Calculated properties

Crystal & Symmetry & System & Functional & Remark & Result \\
\hline
ZrMn$_2$Al$_5$ & I4/mmm & - & DFT-r2SCAN & - & ħω_p 3.01 eV; square root of the mean-square Fermi velocity 4.14 ×10⁵ m/s; interconnect figure of merit ρλ 25.1 ×10⁻¹⁶ Ω m²; minimum plasma frequency 2.01 eV; maximum plasma frequency 3.40 eV; electrical resistivity times electron mean free path (ρ·λ) for transport along the best axis 20.7 ×10⁻¹⁶ Ω m² \\
ordered Hg$_{0.5}$Cd$_{0.5}$S & Pna2$_1$ & Li dopant on a Hg site, optimal growth conditions for forming the defect & r2SCAN+rVV10 with HSE06 band edges & further charges may be stable & energy of defect formation with the Fermi level at the gap centre 0.34 eV \\